Simulation summary

Formula & Space group & Functional & Result \\
\hline
GaAl₂AsSb₂ & Cm & PBEsol & formation energy from the elements -0.19 eV per atom \\
SrLiAs & P6₃/mmc & PBEsol & elastic stiffness c33 64.46 GPa; elastic stiffness c44 37.24 GPa; Hill-averaged Poisson ratio 0.175; aggregate compressional wave velocity V_P 4.723 km s⁻¹; shear sound speed (polycrystalline) 2.966 km s⁻¹; θ_D^el 341.2 K \\
Mn₃RhTe₈ & R-3m & r2SCAN+SOC & magnetocrystalline anisotropy constant 1.46 MJ/m³; magnetic anisotropy energy (MAE) 0.97 meV per magnetic atom; anisotropy field 11 T; magnetic hardness parameter κ 4.20; upper bound on (BH)_max 21 kJ/m³; spin magnetisation 0.32 T \\
Ti₄CuInC₂ & P-6m2 & r2SCAN & mass density 5.85 g/cc \\